Within r2SCAN+rVV10, orthorhombic Sr$_{2}$SnS$_{4}$(100) deposited on t-ZrO$_{2}$(100) is found to have a work of separation of 0.88 J/m², a shortest distance across of 2.43 Å and an interface dipole of -0.46 eV.